Calculated properties

r2SCAN+U gives Fe<sub>2</sub>OF<sub>4</sub> [Amm2] a magnetic moment of 0.00 μB/atom. r2SCAN+D4 predicts that ordered Ir<sub>2</sub>Te<sub>0.5</sub>S<sub>2.5</sub> [P2<sub>1</sub>2<sub>1</sub>2] has a magnetic moment of 0.00 μB/atom.